HSE predicts that the point defect V$_{Zn}$ in wurtzite-derived zinc silicon nitride (remark: further charges may be stable) has a trap level E$_t$ − E$_v$ (-/2-) of 1.58 eV and a trap depth E$_c$ − E$_t$ (-/2-) of 3.26 eV.
r2SCAN with HSE06 band edges predicts that the point defect V$_{Cd}$ in K$_2$CdO$_2$ (Pbcn) has a trap level E$_t$ − E$_v$ (+/0) of 0.86 eV, a trap depth E$_c$ − E$_t$ (+/0) of 1.87 eV, a trap level E$_t$ − E$_v$ (-/2-) of 1.85 eV and a trap depth E$_c$ − E$_t$ (-/2-) of 0.88 eV.
r²SCAN gives the point defect F$_{O}$ in amorphous indium-gallium-zinc-oxygen (14.3 at.% In, 14.3 at.% Ga, 14.3 at.% Zn and 57.1 at.% O) (⟨…⟩ over sites) (remark: the same calculation in HSE06 failed its lab check; a learned potential made the glass; only 2 of 6 sites gave a value) a trap level E$_t$ − E$_v$ (+/-) of 2.32 eV.
HSE predicts that interstitial vanadium in calcium metavanadate (CaV$_2$O$_6$) (C2/m) has a trap level E$_t$ − E$_v$ (4+/3+) of 1.29 eV, a trap depth E$_c$ − E$_t$ (4+/3+) of 3.22 eV, a trap level E$_t$ − E$_v$ (+/0) of 3.12 eV and a trap depth E$_c$ − E$_t$ (+/0) of 1.39 eV.